Simulation summary

Within r²SCAN, EuAgSeF [P4/nmm] (+3% uniaxial strain along [110]) (remark: without LO-TO splitting) is found to have an ω_max(Γ) of 282 1/cm.
Mg2ScPd3 [P4/mmm] was studied in GGA-PBEsol (remark: without LO-TO splitting), where its ω_max(Γ) equals 301 1/cm.